DFT results

| crystal | symmetry | case | theory | longest Mo bond length in the first coordination shell [angstrom] | out-of-plane strain ε_⊥ for the (001) orientation [%] |
|---|---|---|---|---|---|
| orthorhombic MgTeMoO₆ | P2₁2₁2, no. 18 | (001)-plane biaxial strain: +1% | r2SCAN+rVV10 | 1.866 | -0.598 |